Formula, Symmetry, Case, Method, Remark, Cleavage energy E_cl [J m⁻²]
Cu2Sb2S5, C2/m, "2D form, 2-layer-thick film", rVV10, -, 0.4
NbSn3S8, P2/m, "sheet, 1 layer", rVV10, -, 0.4
ordered SnSe1.5Te0.5, Pm, "2D form, number of layers: 1", HSE06+D3, -, 0.2
PbAt2, R-3m, "2D form, 3-layer-thick film", rVV10, -, 0.3
ordered Sn0.5Ge0.5Se, P21/c, "2D form, number of layers: 1", r²SCAN+rVV10, -, 0.5
BiTeCl, P63mc, "2D form, 3-layer-thick film", rev-vdW-DF2, -, 0.4
Hf2ZrS4Te2, C2/m, "2D form, number of layers: 1", r²SCAN+D3(BJ), -, 0.3
PbZnSeTe, P3m1, "sheet, 3 layers", r²SCAN+D3(BJ), -, 0.4
SiP, R-3m, "2D form, 2-layer-thick film", rVV10, -, 0.4
AgCuS6, C2/m, "sheet, 1 layer", r²SCAN+D4, doubtful: the cell's symmetry or starting geometry may have kept it from a lower structure, 0.3
Sb6STe8, Cm, "2D form, number of layers: 1", HSE06+D3, -, 0.3
CrMnSe4, P2/m, "2D form, 2-layer-thick film", rVV10, -, 0.6
Re2SSeTe2, P-1, "sheet, 3 layers", r²SCAN+D3(BJ), -, 0.4